{"formula": "Mg3BN3", "sg": "P4/mmm", "xc": "PET-OMAD-S (machine-learned potential)", "unit cell volume [Å³]": 74.84, "number of atoms in the cell": 7}
{"formula": "monoclinic Sc₂InYN₄", "sg": "#10", "xc": "DFT-LDA", "unit cell volume (Z = 1) [Å³]": 95.51}
{"formula": "monoclinic La₅Ni₂Ge₅", "sg": "#12", "xc": "r²SCAN", "unit cell volume (24 atoms) [Å³]": 579.1}
{"formula": "tetragonal SnWO₅", "sg": "#107", "xc": "GGA-PBE", "unit cell volume (Z = 2) [Å³]": 267.8, "volume per atom [Å³]": 19.13}
{"formula": "monoclinic Cs₂SrSn₂Se₂S₂", "sg": "#12", "xc": "HSE", "unit-cell volume [Å³]": 620.3, "number of formula units Z": 2}
{"formula": "orthorhombic HfZr₃CN₃", "sg": "#25", "xc": "PET-OMat-S (machine-learned potential)", "volume of the unit cell (Z = 1) [Å³]": 98.03}
{"formula": "CsPt5SnTe2", "sg": "Cmmm", "xc": "GGA-PBEsol", "cell volume [Å³]": 413.6, "number of atoms in the cell": 18}
{"formula": "trigonal Bi₂STeF₂", "sg": "#156", "xc": "HSE06+D3", "unit-cell volume [Å³]": 144.7, "number of atoms in the cell": 6}
{"formula": "tetragonal titanium monotelluride", "sg": "#109", "xc": "SCAN+rVV10", "cell volume [Å³]": 165.0, "number of atoms in the cell": 8}
{"formula": "tetragonal TaCu₂Al", "sg": "#123", "xc": "PET-OMat-S (machine-learned potential)", "volume of the conventional unit cell [Å³]": 56.06, "number of atoms in the cell": 4}
{"formula": "BaPbLu4O8", "sg": "Amm2", "xc": "CHGNet 0.3.0 (machine-learned potential)", "unit cell volume [Å³]": 416.4, "number of atoms in the cell": 28, "volume per atom [Å³]": 14.87}
{"formula": "orthorhombic ferric titanate", "sg": "#63", "xc": "CHGNet 0.3.0 (machine-learned potential)", "unit-cell volume (32 atoms) [Å³]": 378.4, "volume per atom [Å³]": 11.83}
{"formula": "tetragonal Y₂InCu", "sg": "#123", "xc": "SevenNet-l3i5 (machine-learned potential)", "unit cell volume (Z = 1) [Å³]": 97.98}
{"formula": "orthorhombic ordered Mn₃Ga₀.₅Al₀.₅", "sg": "#65", "xc": "GGA-PBEsol", "volume of the unit cell (16 atoms) [Å³]": 191.1}
{"formula": "monoclinic NbRuS₄", "sg": "#6", "xc": "r²SCAN+rVV10", "unit-cell volume [Å³]": 227.9, "number of atoms in the cell": 12, "volume per atom [Å³]": 18.99}
{"formula": "SnGe", "sg": "F-43m", "xc": "GGA-PBEsol", "unit-cell volume [Å³]": 228.0, "number of formula units Z": 4}
{"formula": "triclinic Mg₂Hg₄Te₃Se₃", "sg": "#1", "xc": "r²SCAN", "unit cell volume [Å³]": 379.2, "number of formula units Z": 1}
{"formula": "HfWZr2S8", "sg": "C2/m", "xc": "MACE-MPA-0 (machine-learned potential)", "cell volume (24 atoms) [Å³]": 527.4}
{"formula": "α-cristobalite silica", "sg": "#92", "xc": "WC", "cell volume V (Z = 4) [Å³]": 156.5, "volume per atom [Å³]": 13.04}
{"formula": "monoclinic Ba₃IrO₅", "sg": "#12", "xc": "r²SCAN", "conventional cell volume (36 atoms) [Å³]": 641.2, "volume per atom [Å³]": 17.81}
{"formula": "rhombohedral mercury selenide", "sg": "#160", "xc": "GGA-PBEsol", "volume of the conventional unit cell (hexagonal axes) [Å³]": 697.1, "number of formula units Z": 12}
{"formula": "body-centered cubic sodium", "xc": "GGA-PBEsol", "conventional cell volume (2 atoms) [Å³]": 72.63, "volume per atom [Å³]": 36.31}
{"formula": "triclinic MgCd₃Hg₂Se₂Te₄", "sg": "#1", "xc": "GGA-PBEsol", "remark": "doubtful: it relaxed to a cell whose proportions differ from the given one's by over 8%", "conventional cell volume [Å³]": 383.0, "number of atoms in the cell": 12, "volume per atom [Å³]": 31.91}
{"formula": "hexagonal La₂Tl", "sg": "#194", "xc": "r²SCAN", "cell volume [Å³]": 196.4, "number of atoms in the cell": 6}
{"formula": "orthorhombic Nb₅Ru₆Cu", "sg": "#71", "xc": "r²SCAN", "unit cell volume (Z = 2) [Å³]": 365.8}
{"formula": "triclinic RbSn₂VF₈", "sg": "#2", "xc": "r²SCAN+U+rVV10", "unit cell volume (Z = 1) [Å³]": 194.3}
{"formula": "cubic LiMgPtSn", "sg": "#216", "xc": "PET-MAD-S 1.6 (machine-learned potential)", "unit-cell volume (Z = 4) [Å³]": 266.2}
{"formula": "hexagonal WMoO₂S₂", "sg": "#187", "xc": "PBE+D3(BJ)", "volume of the conventional unit cell (6 atoms) [Å³]": 85.79}
{"formula": "tetragonal K₃OBr", "sg": "#127", "xc": "GGA-PBEsol", "cell volume [Å³]": 276.4, "number of formula units Z": 2}
{"formula": "cubic HfGe", "sg": "#225", "xc": "r²SCAN+rVV10", "volume of the conventional unit cell [Å³]": 157.4, "number of formula units Z": 4}
{"formula": "orthorhombic TiMoSi₄", "sg": "#22", "xc": "PET-OMat-S (machine-learned potential)", "unit cell volume (Z = 4) [Å³]": 331.4, "volume per atom [Å³]": 13.81}
{"formula": "cubic HfTc₃B", "sg": "#221", "xc": "r²SCAN", "unit cell volume [Å³]": 72.30, "number of formula units Z": 1}